Calculated properties

| Compound | Symmetry | Functional | Real permittivity ε′ at 633 nm | Imaginary part of the relative permittivity at 633 nm |
|---|---|---|---|---|
| Mg2B | R-3m | r²SCAN | -25 | 23 |